Calculations on BaCu₃O₄ (No. 65) with r²SCAN yield a thermal pressure at 300 K (a) of 1.9 MPa/K, a thermal pressure at 300 K (b) of 2.0 MPa/K and a thermal pressure at 300 K (c) of 2.2 MPa/K.

Calculations on NdB (Cmcm) with rev-vdW-DF2 (remark: 4f moments left out) yield a net magnetic moment of 0.0 μB per atom.

Calculations on C₁₀H₂₀N₂O₂ (No. 2) with r²SCAN+rVV10 yield a hole mass (at 3° from b) of 6.2 m_e.

Calculations on C₁₂H₁₀CuN₄O₁₁ (No. 2) with r²SCAN+rVV10 yield a nearest neighbours (Cu–N) of 1.97 Å.

With GW (G₀W₀@r²SCAN), we obtain for double perovskite La₂CoFeO₆ (No. 148) a calculated least direct gap of 1.99 eV, a calculated band gap with spin-orbit coupling of 1.91 eV, a distance between the two spins' valence tops of 0.20 eV, a distance between the two spins' conduction bottoms of 0.44 eV, a quasiparticle weight at valence top of 0.65 and a quasiparticle weight at conduction bottom of 0.66.

Calculations on IrIn₂ (No. 140) with GGA-PBEsol yield a density of states within about 0.2 eV of the Fermi level of 0.484 states/eV per atom, a shear modulus (Hill average) of 44.94 GPa, a Young's modulus (Hill average) of 119.3 GPa, an elastic constant C11 of 162.5 GPa, an elastic constant C12 of 113.7 GPa and an elastic constant C13 of 72.55 GPa.

With CHGNet 0.3.0 (machine-learned potential), we obtain for hexagonal Mn₅Ge₃ (No. 193) (+1.2% biaxial strain parallel to (0001)) an energy relative to the unstrained cell of 2.662 meV/atom and a mean in-plane stress, positive in tension of 2.418 GPa.

Calculations on Y₂Mn₃Ge₄ (No. 64) with r²SCAN yield a states at the Fermi level per eV per atom of its element (Y 4d) of 0.47, a states at the Fermi level per eV per atom of its element (Mn 3d) of 0.44, a states at the Fermi level per eV per atom of its element (Ge 4s) of 0.021 and a states at the Fermi level per eV per atom of its element (Ge 4p) of 0.20.

Calculations on LaPN₂ (No. 15) (T = 300 K) with r²SCAN yield a cubic forces at classical thermal displacements percent of harmonic of 17, a four phonon percent of heat carrying phonons scattering of 21 and a tunnelling percent of conductivity of 4.

Calculations on ordered Hf₀.₇₅Zr₀.₂₅Bi (No. 59) with r²SCAN+rVV10 yield a plasma frequency of 4.29 eV, a rms Fermi velocity of 5.65 ×10⁵ m/s, a resistivity times mean free path of 16.1 ×10⁻¹⁶ Ω m², a lowest plasma frequency of 3.61 eV, a highest plasma frequency of 4.59 eV and a resistivity times mean free path along best axis of 14.3 ×10⁻¹⁶ Ω m².

With r²SCAN, we obtain for Mg2Co12As7 (P-6) a plasma frequency of 1.49 eV, a rms Fermi velocity of 2.18 ×10⁵ m/s, a resistivity times mean free path of 53.3 ×10⁻¹⁶ Ω m², a lowest plasma frequency of 0.98 eV, a highest plasma frequency of 2.17 eV and a resistivity times mean free path along best axis of 27.1 ×10⁻¹⁶ Ω m².

Calculations on CsHgAuSe₂ (No. 67) with r²SCAN+rVV10 yield an electron density of states mass of 0.36 m_e, an effective density of conduction states at 300 K of 5.4e+18 per cm³, a distance to the next conduction band of 0.14 eV, a hole mass of 0.66 m_e, a hole density of states mass of 0.76 m_e and an effective density of valence states at 300 K of 1.7e+19 per cm³.

With r²SCAN+rVV10, we obtain for MgSn₄Te₅ (No. 166) a nearest neighbours (Mg–Te) of 3.02 Å and a nearest neighbours (Sn–Te) of 3.14 Å.

Calculations on MoPt₇ (No. 139) with r²SCAN yield an elastic constant (C11) of 345 GPa, an elastic constant (C12) of 243 GPa, an elastic constant (C13) of 230 GPa, an elastic constant (C33) of 355 GPa, an elastic constant (C44) of 100 GPa and an elastic constant (C66) of 123 GPa.

Calculations on Y₂Pd₃PtGe₄ (No. 115) with r²SCAN yield a calculated band gap of 0.0 eV.

Calculations on Sc₈CoSn₂ (No. 71) with r²SCAN yield a nearest neighbours (Sc–Co) of 2.50 Å and a nearest neighbours (Sc–Sn) of 3.10 Å.